When Mg3HgTeSe3 [Ima2] is calculated with mBEEF, the energy relative to the R3m order is 3.483 meV/atom.